Task: estimate the PBEsol result for HfWO5 in Pm.
Answer: unit cell volume 95.25 Å³, number of formula units Z 1 and volume per atom 13.61 Å³

Q: What does SevenNet-0 (machine-learned potential) give for wurtzite magnesium telluride in P6$_3$mc?
A: The unit cell volume (4 atoms) is 138.3 Å³.

Q: What does r2SCAN+rVV10 give for Sr$_4$ZrN$_4$ in P$\bar{1}$?
A: The unit cell volume is 351.4 Å³ and the number of formula units Z is 2.

Q: What does r2SCAN give for LaPtSn in P$\bar{6}$2m?
A: The unit cell volume (9 atoms) is 215.2 Å³.

Q: What does r2SCAN give for CoNiSiP in Pmc2$_1$?
A: The unit cell volume is 92.40 Å³ and the number of atoms in the cell is 8.

Task: estimate the r2SCAN+rVV10 result for ordered CuAlTe$_{1.5}$S$_{0.5}$ in C2.
Answer: unit cell volume 392.6 Å³ and number of atoms in the cell 16

Q: What does r2SCAN+rVV10 give for ScBeB in P$\bar{6}$m2?
A: The unit cell volume is 35.43 Å³ and the number of formula units Z is 1.

Q: What does optB88-vdW give for SbNbAs2Cl2 in P-6m2, no. 187?
A: The unit cell volume (Z = 1) is 135.6 Å³.

Task: estimate the HSE06 result for HfV$_2$Rh$_9$ in P$\bar{3}$m1.
Answer: unit cell volume (Z = 1) 165.2 Å³

Task: estimate the PET-OMat-S (machine-learned potential) result for SiSn in R3m.
Answer: unit cell volume (hexagonal axes) 1175 Å³ and number of formula units Z 21

Q: What does PET-MAD-S 1.6 (machine-learned potential) give for SrCuZn$_2$Sn in Imm2?
A: The unit cell volume (10 atoms) is 210.1 Å³.

Task: estimate the r2SCAN result for ZnPtF$_6$ in R$\bar{3}$.
Answer: unit cell volume (hexagonal axes) 295.0 Å³ and number of atoms in the cell 24

Q: What does BLYP give for Zr$_2$Zn$_3$Ga in Pmm2?
A: The unit cell volume (Z = 1) is 107.9 Å³ and the volume per atom is 17.98 Å³.

Task: estimate the PBE result for triuranium silicide (U$_3$Si) in Fm$\bar{3}$m.
Answer: unit cell volume 301.6 Å³, number of formula units Z 4 and volume per atom 18.85 Å³

Task: estimate the rVV10 result for GaSbSe$_4$ in P$\bar{4}$2c.
Answer: unit cell volume (12 atoms) 390.7 Å³ and volume per atom 32.55 Å³

Q: What does r2SCAN give for Pt$_2$SnSi in Pmmn?
A: The unit cell volume is 143.7 Å³ and the number of formula units Z is 2.

Task: estimate the r2SCAN result for NaNbO$_2$ in P$\bar{6}$m2.
Answer: unit cell volume 44.48 Å³ and number of formula units Z 1

Task: estimate the HSE06 result for ordered CaSn$_{0.5}$Ge$_{0.5}$Se$_2$ in P2/m.
Answer: unit cell volume (8 atoms) 207.6 Å³

Task: estimate the MACE-MPA-0 (machine-learned potential) result for Ru$_4$Co$_5$Ni in P$\bar{6}$m2.
Answer: unit cell volume (10 atoms) 123.1 Å³

Q: What does r2SCAN+rVV10 give for orthorhombic Cu$_3$SnS$_4$?
A: The unit cell volume (Z = 2) is 303.2 Å³.

Q: What does r2SCAN give for SrNb2 in P21/m?
A: The unit cell volume (Z = 16) is 1478 Å³.

Q: What does PET-OMAD-S (machine-learned potential) give for YInGaN3 in Imm2?
A: The unit cell volume is 146.3 Å³, the number of formula units Z is 2 and the volume per atom is 12.19 Å³.

Task: estimate the PBE+U result for CsK2Ni3F9 in R-3m.
Answer: unit cell volume (hexagonal axes, Z = 3) 696.6 Å³

Q: What does PBEsol give for NaCl-type barium telluride?
A: The unit cell volume is 334.7 Å³ and the number of atoms in the cell is 8.